First-principles data

Li2Mn3GaO6 (space group No. 5) by PBE+U => unit cell volume 485.3 Å³, number of atoms in the cell 48, volume per atom 10.11 Å³
BaSrP2O7 (space group No. 36) by r2SCAN+rVV10 => cell volume V (Z = 4) 637.6 Å³, volume per atom 14.49 Å³
Y3MnAu5 (space group R-3) by GGA-PBE => conventional cell volume (hexagonal axes, Z = 6) 1153 Å³
In3B4 (space group No. 12) by r²SCAN => unit-cell volume (84 atoms) 1389 Å³, volume per atom 16.54 Å³
TiSn3S8 (space group No. 166) by optB86b-vdW => unit-cell volume (hexagonal axes, 36 atoms) 810.9 Å³
CoNiMo2O8 (space group No. 12) by PBE+U => unit cell volume 612.5 Å³, number of formula units Z 4
C2H7CuNO6P2 (space group P21/c) by r2SCAN+rVV10 => cell volume (76 atoms) 700.0 Å³, volume per atom 9.210 Å³
PdSi2O6 (space group No. 12) by r2SCAN+rVV10 => unit cell volume (36 atoms) 437.0 Å³